DFT results

non-crystalline Co72B9P19
functional: r²SCAN
remark: a learned potential made the glass
phonon entropy at 300 K: 3.13 k_B per atom
energy of zero-point motion: 46.2 meV per atom

Au2Ni4In2BC [#139]
functional: PBEsol+DMFT
Sommerfeld parameter γ: 10.53 mJ/(mol K²)